1. CdCo<sub>7</sub>B<sub>16</sub>O<sub>32</sub> [C2, no. 5]: r2SCANh cell volume V 890.4 Å³, number of formula units Z 2
2. Mg<sub>3</sub>CdZn<sub>2</sub>Se<sub>6</sub> [P3m1, no. 156]: MACE-MPA-0+D3(BJ) (machine-learned potential) cell volume (12 atoms) 305.5 Å³
3. MnCl<sub>2</sub> [Pnnm, no. 58]: DFT-HSE06 volume of the unit cell (6 atoms) 136.9 Å³
4. dhcp Al: MEAM (force field) cell volume 66.39 Å³, number of atoms in the cell 4